First-principles data

| Compound | Symmetry | Theory | ion-clamped dielectric constant (r²SCAN) |
|---|---|---|---|
| FeSeS | P2₁/c | r²SCAN | 16.99 |
| MgAl₆O₁₀ | Cm | r²SCAN | 2.95 |
| CaZrTeO₆ | P312 | r²SCAN | 3.56 |
| NaCuS₂ | P2₁/c | r²SCAN | 5.70 |